1. C36H28Fe3N10S2 (P-1): r2SCAN+rVV10 mean Bader basin volume (Fe) 9.6 Å³, mean Bader basin volume (C) 10.7 Å³, mean Bader basin volume (N) 12.5 Å³, mean Bader basin volume (H) 6.5 Å³, mean Bader basin volume (S) 32.4 Å³
2. Ta4Nb5W (P4/mmm): r²SCAN states at Fermi level with spin-orbit coupling 1.24 per eV per atom, cohesive energy with spin-orbit coupling 6.94 eV/atom
3. ScSe2 (P-1): r2SCAN+rVV10 layer thickness between outermost nuclei 3.26 Å, layer spacing in the crystal 5.56 Å, shortest contact between layers 3.16 Å
4. YZr2Zn (P4mm): r²SCAN site moments (Y) 0.15 μB
5. Y5Si2Bi (I4/mcm): r²SCAN electrons per atom (filled shells, Bi 6p) 3.8, band centre from the Fermi level (filled shells, Bi 6p) -3.07 eV
6. Ta2NiSe5 (Cmcm), (021) surface, ending in Se over Se, Ta, Ni and Se: r2SCAN+rVV10 tensile surface stress averaged over directions 0.3 N/m
7. antiperovskite Mg3AsN (Pm-3m): r²SCAN density 3.62 g/cm³, energy above competing phases -35 meV/atom, cohesive energy 3.45 eV/atom
8. HfAg2SiO5 (P4/nmm): r²SCAN density 6.89 g/cm³, energy above competing phases 125 meV/atom, cohesive energy 5.67 eV/atom
9. cubic Li2S(111) covered by tetragonal LaOCl(001): r2SCAN+rVV10 with HSE06 band edges valence offset (film less substrate) -2.88 eV, conduction offset (film less substrate) -1.60 eV
10. ZrGe (Pnma), -2.25% (001) biaxial strain: LDA calculated band gap 0.00 eV; vs lab value: unstrained ZrGe (Pnma): band gap 0 eV (metallic, no gap)
11. PdMnAgO4 (Imma): r2SCAN+U and HSE06 strongest infrared line 478 cm-1, strongest infrared line's intensity 1328 km/mol, total infrared intensity 4193 km/mol, highest polar longitudinal frequency 604 cm-1
12. Cu2Ru (Immm), in the AgCu2 lattice: HSE density of states within about 0.2 eV of the Fermi level 0.660 states/eV per atom, mean Fermi velocity 4.600 10⁵ m/s
13. NbAlBaO5 (C2/c), point defect N_O, atomic position 4e: 0, 0.06, 0.25: r2SCAN with HSE06 band edges zero phonon line (electron capture at charge 0) 2.85 eV
14. Ni5Ti, slab model of the (010) surface, thickness of about 10 Å, with substitution of the outermost Ni by Au: WC density of states within about 0.2 eV of the Fermi level 0.613 states/eV per atom
15. RePr2O5 (I4/m): r²SCAN field gradient Vzz (Re) 54.1 ×10²¹ V/m², field gradient's asymmetry (Re) 0.00, quadrupole coupling size (Re) 2538 MHz, highest NQR line (Re) 762 MHz
16. UCsSe2 (P63/mmc): r2SCAN+rVV10 calculated band gap with spin-orbit coupling 0.00 eV
17. AlSiTe3 (C2/m): r2SCAN0 calculated band gap 2.53 eV
18. GeSi3O8 (P3221), (01-11) slab: r²SCAN surface energy 1.58 J/m2
19. Ti5ZrN2 (P3m1): r²SCAN density 5.16 g/cm³, energy above competing phases 141 meV/atom, cohesive energy 5.79 eV/atom, states at Fermi level 0.93 per eV per atom
20. BiAu5Mg4 (P4/mmm): r²SCAN mean Bader charge (Mg) 1.63 e, mean Bader charge (Au) -1.37 e, mean Bader charge (Bi) 0.34 e
21. cubic InAs(110) covered by orthorhombic YF3(010): r2SCAN+rVV10 with HSE06 band edges valence offset (film less substrate) -5.89 eV, conduction offset (film less substrate) 4.13 eV
22. SnPd2As (P21/c): r²SCAN electrons per atom (filled shells, Pd 4d) 9.2, band centre from the Fermi level (filled shells, Pd 4d) -3.71 eV, electrons per atom (filled shells, Sn 5s) 1.5, band centre from the Fermi level (filled shells, Sn 5s) -7.68 eV, electrons per atom (filled shells, Sn 5p) 2.5, band centre from the Fermi level (filled shells, Sn 5p) -3.59 eV
23. ZnPdLa2Sb2O2 (P-4m2): r²SCAN lattice constant a 4.105 Å, lattice constant c 10.07 Å, density 7.096 g/cm³, mean distance to the nearest neighbour 2.546 Å
24. Sn4Zr3La2 (P21/c): r²SCAN electrons per atom (filled shells, Sn 5s) 1.3, band centre from the Fermi level (filled shells, Sn 5s) -7.45 eV, electrons per atom (filled shells, Sn 5p) 2.9, band centre from the Fermi level (filled shells, Sn 5p) -2.21 eV
25. CrB-type YSi (Cmcm): vdW-DF3-opt2 volume 21.4 Å³/atom
26. silicon dioxide glass: r2SCAN+rVV10 (remark: a learned potential made the glass) density 2.171 g/cm³, mean coordination of the cations 4.01, mean bond length 1.621 Å, formation energy -2.97 eV/atom
27. BaTeO3 (P21/m), point defect H_i: DD-RSH-CAM transition level above valence band (+1/-1) 4.20 eV, transition level below conduction band (+1/-1) 0.88 eV
28. hexagonal Zr(0001)/β-Ag2MoO4(111) interface: r2SCAN+rVV10 (remark: this method failed a lab check: work of separation) work of separation 4.97 J/m²
29. YLa3Mg2O8 (Amm2): r²SCAN volume 13.1 Å³/atom
30. Mo3P (Pm-3n), in the V3P lattice: optB88-vdW density of states within about 0.2 eV of the Fermi level 0.486 states/eV per atom
31. V3Ca5O13 (P63/m), absolute temperature 300 K: r²SCAN lattice thermal conductivity within one 100 nm grain (a) 1.2 W/(m K), lattice thermal conductivity within one 100 nm grain (b) 1.2 W/(m K), lattice thermal conductivity within one 100 nm grain (c) 1.5 W/(m K)
32. WNbTa4 (P4/mmm): PBEsol+SOC highest phonon energy 26 meV